Computed values

Compound & Space group & Method & Result \\
\hline
rhombohedral SrCa7Mn7TiO24 & No. 160 & r²SCAN+U & mean Bader charge (Sr) 1.62 e; mean Bader charge (Ca) 1.63 e; mean Bader charge (Mn) 2.05 e; mean Bader charge (Ti) 2.37 e; mean Bader charge (O) -1.24 e \\
AuSnF & C2 & r²SCAN & mean Bader charge (Au) -0.49 e; mean Bader charge (Sn) 1.30 e; mean Bader charge (F) -0.80 e \\
K2AsP2 & Fmmm & r²SCAN+rVV10 & mean Bader charge (K) 0.79 e; mean Bader charge (As) -0.41 e; mean Bader charge (P) -0.58 e \\
YHfPt4Ga2 & P-6m2 & r²SCAN & mean Bader charge (Y) 1.83 e; mean Bader charge (Hf) 1.97 e; mean Bader charge (Pt) -1.25 e; mean Bader charge (Ga) 0.59 e \\
monoclinic Rh2SnAs & No. 14 & r²SCAN & mean Bader charge (Rh) -0.38 e; mean Bader charge (Sn) 0.70 e; mean Bader charge (As) 0.07 e \\
cubic Ra6PuO8 & No. 225 & r²SCAN+U & mean Bader charge (Ra) 1.55 e; mean Bader charge (Pu) 2.35 e; mean Bader charge (O) -1.45 e \\
monoclinic Y8FeAg2 & No. 12 & r²SCAN & mean Bader charge (Y) 1.07 e; mean Bader charge (Fe) -3.07 e; mean Bader charge (Ag) -2.76 e \\
hexagonal CaCdSn & No. 189 & r²SCAN & mean Bader charge (Ca) 1.37 e; mean Bader charge (Cd) -0.14 e; mean Bader charge (Sn) -1.23 e \\
antiperovskite Sr3PbO & - & r²SCAN+rVV10 & mean Bader charge (Sr) 1.33 e; mean Bader charge (Pb) -2.44 e; mean Bader charge (O) -1.56 e \\
orthorhombic Zr3IrAl3 & No. 63 & r²SCAN & mean Bader charge (Zr) 1.22 e \\
tetragonal BiGa2S4 & No. 126 & r²SCAN & mean Bader charge (Bi) 1.00 e; mean Bader charge (Ga) 1.31 e; mean Bader charge (S) -0.91 e \\
orthorhombic PdCu2Ga3 & No. 26 & r²SCAN & mean Bader charge (Pd) -0.62 e; mean Bader charge (Cu) -0.17 e; mean Bader charge (Ga) 0.32 e \\
tetragonal CeRhC2 & No. 78 & r²SCAN & mean Bader charge (Ce) 1.73 e; mean Bader charge (Rh) -0.16 e; mean Bader charge (C) -0.79 e \\
hexagonal Ti6FeZn2 & No. 189 & r²SCAN & mean Bader charge (Ti) 0.90 e; mean Bader charge (Fe) -2.26 e; mean Bader charge (Zn) -1.58 e \\
monoclinic Li2BaGeSe3S & No. 8 & r²SCAN+rVV10 & mean Bader charge (Li) 0.89 e; mean Bader charge (Ba) 1.47 e; mean Bader charge (Ge) 1.17 e; mean Bader charge (Se) -1.08 e; mean Bader charge (S) -1.18 e \\
monoclinic Ca8IrGa2 & No. 12 & r²SCAN & mean Bader charge (Ca) 1.18 e; mean Bader charge (Ir) -3.69 e; mean Bader charge (Ga) -2.87 e \\
orthorhombic LaYTe3 & No. 62 & r²SCAN+rVV10 & mean Bader charge (La) 1.71 e; mean Bader charge (Y) 1.85 e; mean Bader charge (Te) -1.19 e \\
cubic Ti6IrHg & No. 200 & r²SCAN & mean Bader charge (Ti) 0.86 e; mean Bader charge (Ir) -3.01 e; mean Bader charge (Hg) -2.14 e \\
tetragonal V5Mn3 & No. 123 & r²SCAN & mean Bader charge (V) 0.45 e; mean Bader charge (Mn) -0.75 e \\
trigonal Ta3Mn8Ga & No. 156 & r²SCAN & mean Bader charge (Ta) 0.73 e; mean Bader charge (Mn) -0.26 e; mean Bader charge (Ga) -0.13 e \\
DyAuSn & P63mc & r²SCAN & mean Bader charge (Dy) 1.61 e; mean Bader charge (Au) -1.35 e; mean Bader charge (Sn) -0.27 e \\
tetragonal Cs2CaYbP2 & No. 115 & r²SCAN+rVV10 & mean Bader charge (Cs) 0.66 e; mean Bader charge (Ca) 1.38 e; mean Bader charge (Yb) 1.34 e; mean Bader charge (P) -2.02 e \\
tetragonal Ni12InSn3 & No. 123 & r²SCAN & mean Bader charge (Ni) -0.19 e; mean Bader charge (In) 0.54 e; mean Bader charge (Sn) 0.57 e \\
trigonal Sb3SeBr7 & No. 156 & r²SCAN+rVV10 & mean Bader charge (Sb) 1.32 e; mean Bader charge (Se) -0.59 e; mean Bader charge (Br) -0.48 e \\